Computed values

With PBEsol+U+V (U and V by linear response), we obtain for FeMoO(PO4) (C2/c) (element: Fe) a band gap calculated with PBEsol+U+V of 3.69 eV.